{"formula": "ZrTi2Sn2Se10", "sg": "C2/m", "case": "sheet, 2 layers", "xc": "r2SCAN+D3(BJ)", "cleavage energy [J/m²]": 0.36}
{"formula": "Na4GaI5", "sg": "C2/m", "xc": "HISS", "computed direct band gap [eV]": 4.279}
{"formula": "amorphous 22Al2O3–43.9SiO2–34.1MgO (mol%)", "xc": "r2SCAN", "remark": "a learned potential made the glass", "form. energy [eV atom⁻¹]": -2.995}
{"formula": "PrZn2P2", "sg": "P-3m1", "case": "(0001) face", "xc": "r2SCAN", "surface energy per unit area [J/m²]": 0.55}
{"formula": "HfZrAuIn", "sg": "P4mm", "xc": "r2SCAN", "perceptual lightness L*": 73, "CIELAB a*": 3, "yellowness (b*)": 1, "CIELAB chroma": 3}
{"formula": "Cu3SnSeS3", "sg": "Cm", "xc": "r2SCAN", "remark": "metallic, and in good metals electrons carry most of the heat", "B/G": 2.79, "compressional wave velocity [km s⁻¹]": 4.76, "shear wave velocity [km s⁻¹]": 2.34, "average sound velocity [km s⁻¹]": 2.63, "characteristic Debye temperature Θ [K]": 289, "minimum lattice thermal conductivity κ_min [W m-1 K-1]": 0.72}
{"formula": "Cs2Mo3O9(TeO3)", "sg": "P6_3", "xc": "r2SCAN", "avg. Bader charge (Cs) [e]": 0.92, "avg. Bader charge (Mo) [e]": 2.83, "avg. Bader charge (Te) [e]": 2.41, "avg. Bader charge (O) [e]": -1.06}
{"formula": "Ca2InGaN2", "sg": "P4mm", "case": "Sn substituting for Ga, 1 in 4", "xc": "MACE-MPA-0 (machine-learned potential)", "substitution energy [eV]": 0.48}
{"formula": "Ru(0001)/Si3N4(0001) (α-silicon nitride type) stack", "xc": "r2SCAN+rVV10", "interface distance d_int [Å]": 1.71}
{"formula": "Zr2RhIr", "sg": "Cmcm", "xc": "r2SCAN", "minimum zirconium–iridium bond distance d_min [Å]": 2.71, "minimum zirconium–rhodium bond distance d_min [Å]": 2.75}
{"formula": "PbHgS2", "sg": "P2_1/m", "xc": "r2SCAN+rVV10", "enthalpy of formation [eV atom⁻¹]": -0.37}
{"formula": "CuGeAsSe", "sg": "Pca2_1", "xc": "r2SCAN+rVV10", "shear modulus [GPa]": 35, "Young's modulus (Y) [GPa]": 90}
{"formula": "Sr4BiTe2Br", "sg": "I4/mmm", "case": "neutral Br vacancy, 32-atom cell", "xc": "r2SCAN", "net spin magnetization integrated over the cell [μ_B]": 1, "largest local spin magnetic moment μ_spin [μ_B]": 0.031}
{"formula": "Li2Tl2STe3", "sg": "C2", "xc": "MACE-MPA-0 (machine-learned potential)", "remark": "without LO-TO splitting", "maximum zone-center phonon frequency (no LO-TO splitting) [cm-1]": 343}
{"formula": "CuPd3O6", "sg": "Cmmm", "xc": "r2SCAN", "V/N [Å^3/atom]": 10.9}
{"formula": "YBiSnO6", "sg": "Pna2_1", "xc": "r2SCAN+rVV10", "D_calc [g cm⁻³]": 7.31, "energy relative to the most stable decomposition products [meV per atom]": 29, "cohesive energy E_c [eV atom⁻¹]": 5.20}
{"formula": "niobium(IV) oxide", "sg": "P2_1/c", "case": "interstitial H atom", "xc": "the study of a defect (r2SCAN, against HSE06's band edges)", "E_form (mid-gap Fermi level, growth conditions favoring the defect) [eV]": 1.27}
{"formula": "scandium carbodiimide", "sg": "R-3c", "case": "P on the N site", "xc": "r2SCAN with HSE06 band edges", "remark": "further charges may be stable", "number of unpaired electrons per defect of charge +4": 0.00, "number of unpaired electrons per defect of charge +2": 0.00, "number of unpaired electrons per defect of charge +1": 1, "number of unpaired electrons per defect of charge 0": 0.00}
{"formula": "Pb2ScAlSe5", "sg": "Cmc2_1", "xc": "r2SCAN+rVV10", "mean Bader basin volume V_Bader of Pb [Å³]": 25.1, "mean Bader basin volume V_Bader of Sc [Å³]": 10.9, "mean Bader basin volume V_Bader of Al [Å³]": 6.1, "mean Bader basin volume V_Bader of Se [Å³]": 32.6}
{"formula": "AgV2(P2O7)2", "sg": "P-1", "case": "(01-1) face, top layer O, then Ag, P and O and, on the other side, top layer O, then P and O", "xc": "r2SCAN", "average surface energy [J/m²]": 0.73, "mean tensile surface stress τ (in-plane average) [N/m]": 0.3}
{"formula": "Cs2SnI4", "sg": "I4/mmm", "xc": "r2SCAN+rVV10", "energy offset between the first and second valence bands [eV]": 1.66}
{"formula": "BaMgBiF", "sg": "P4/nmm", "xc": "PBEsol+D3", "average electron effective mass [m₀]": 0.33}
{"formula": "Rb2PbThSe4", "sg": "P2/m", "xc": "r2SCAN+rVV10", "band gap pressure coefficient [meV/GPa]": -98.7, "computed dE_g/d ln V [eV]": 3.57, "computed volume deformation potential of the minimum direct band gap [eV]": 2.59, "bulk modulus under hydrostatic loading [GPa]": 36.2}
{"formula": "Ac2MnPuS6", "sg": "R-3", "xc": "r2SCAN", "computed smallest valence-to-conduction band separation at the same k-point [eV]": 0.46, "computed electronic band gap E_g with SOC included [eV]": 0.34}
{"formula": "wurtzite boron monophosphide", "sg": "P6_3mc", "xc": "r2SCAN", "D_calc [g cm⁻³]": 2.972, "average distance from each atom to its closest neighbor [Å]": 1.959, "lattice parameter a [Å]": 3.191, "c-axis lattice parameter [Å]": 5.296, "min. NN distance for B [Å]": 1.959, "measured": "BP (F-43m): density 2.9 g/cm³"}
{"formula": "V2Co3Pt4", "sg": "C2/m", "xc": "r2SCAN", "vanadium 3d density of states at the Fermi energy per eV per vanadium atom": 1.15, "cobalt 3d density of states at the Fermi energy per eV per cobalt atom": 0.92, "platinum 5d density of states at the Fermi energy per eV per platinum atom": 0.31}
{"formula": "AgNaSn2Br6", "sg": "R3", "xc": "PBEsol", "V/N [Å^3/atom]": 31.2}
{"formula": "Nb2Co2InSb", "sg": "I-42d", "xc": "r2SCAN + spin-orbit coupling", "remark": "The undoped crystal's own electrons and holes change the coefficient by 10 μV/K or more up to 10¹⁹ per cm³ at 900 K, and the second set's often at heavier doping and lower temperature too. Those values hang on the gap, and on giving electrons and holes the same relaxation time. HSE06 gives these bands a gap of 0.89 eV", "electrical conductivity per relaxation time σ/τ of the undoped material at 600 K [×10¹⁸ per Ω m s]": 0.0042, "electrical conductivity per relaxation time σ/τ of the undoped material at 900 K [×10¹⁸ per Ω m s]": 0.097}
{"formula": "film of Ti2Cu3 on Si(111)", "xc": "r2SCAN", "interfacial energy per unit area (γ_int) [J/m²]": -0.36}
{"formula": "Rb2SnBr2Cl4", "sg": "I4/mmm", "xc": "r2SCAN+rVV10 shifted to the HSE06 gap", "direct optical absorption onset E_onset at 1 μm⁻¹ [eV]": 3.60, "computed absorption onset relative to the band gap [eV]": 0.53, "direct optical absorption onset E_onset at 10 μm⁻¹ [eV]": 4.44, "α_dir(589 nm) [per μm]": 0.00, "ideal solar cell efficiency for a 0.5 μm thick absorber with direct absorption only [%]": 0.8}
{"formula": "Zn2SiF8", "sg": "C2/m", "xc": "r2SCAN", "rms vibrational amplitude of Zn in the a direction at 298 K [Å]": 0.083, "√⟨u_b²⟩ of Zn at 298 K [Å]": 0.091, "square root of the c-axis mean-square displacement (MSD) of Zn at 298 K [Å]": 0.103, "rms vibrational amplitude of Si in the a direction at 298 K [Å]": 0.077, "√⟨u_b²⟩ of Si at 298 K [Å]": 0.074, "square root of the c-axis mean-square displacement (MSD) of Si at 298 K [Å]": 0.086}
{"formula": "Cu3SiO4", "sg": "I-42m", "xc": "r2SCAN+U", "maximum local magnetic moment [μ_B]": 0.55, "J_s [T]": 0.00, "min(E_non-FM) − E_FM [meV per magnetic atom]": -3.8}